Calculated properties

formula	space group	case	method	δ(Eu) relative to EuF3 [mm/s]
EuCoO3	Pnma	151Eu Mössbauer spectrum	r2SCAN	0.0